* Sn5C4Si (Cm): SevenNet-0 (machine-learned potential) polycrystalline shear modulus in the Voigt-Reuss-Hill approximation 14.43 GPa, Young's modulus E in the Hill approximation 39.19 GPa, Poisson's ratio (Voigt–Reuss–Hill average) 0.358, isotropic aggregate VP 3.311 km s⁻¹, speed of sound (shear waves, polycrystal) 1.558 km s⁻¹, Debye temperature from elastic wave velocities 196.7 K
* MgPt9Al2 (P4/mmm): r2SCAN CIE L* 83, CIELAB red-green coordinate a* -4, CIELAB b* (+ yellow, − blue) -3, chroma (C*ab) 5
* HgCd3S4 (P-43m): r2SCAN+rVV10 and r2SCAN elastic modulus c11 73.6 GPa, elastic modulus c12 57.6 GPa, elastic modulus c44 23.4 GPa
* wurtzite indium mononitride, under +1.8% shear between [1-100] and [11-20]: GFN1-xTB (tight binding) strain energy 0.542 meV per atom, shearing stress 0.558 GPa
* Zr5S8 (R-3m): r2SCAN ρλ along the worst axis 25.4 ×10⁻¹⁶ Ω m²
* K3Os(SO2)(CN)4·H2O (010) surface (P-1), ONH termination above H, from the bulk band edges: r2SCAN+rVV10 E_vac − E_VBM 5.7 eV
* B19 MoRh (Pmma): r2SCAN+rVV10 density of states within about 0.2 eV of the Fermi energy 0.759 states/eV per atom, mean Fermi speed 5.219 10⁵ m/s
* Na2WO4 (Fd-3m): HSE06 theoretical bandgap 6.8 eV